1. orthorhombic B3Sb2P (No. 36): GGA-PBEsol (remark: doubtful) mean clamped-ion dielectric constant 11.22, directionally averaged long-wavelength refractive index 3.349